First-principles data

Q: What does r2SCAN meta-GGA give for Ba2PtSn3 (#69)?
A: The number of electrons in occupied 5p states per Ba atom is 6.0, the mean energy of the filled barium 5p states measured from the Fermi level is -13.76 eV, the number of electrons in occupied 5d states per Pt atom is 9.3, the mean energy of the filled platinum 5d states measured from the Fermi level is -2.75 eV, the number of electrons in occupied 5s states per Sn atom is 1.5 and the mean energy of the filled tin 5s states measured from the Fermi level is -7.30 eV.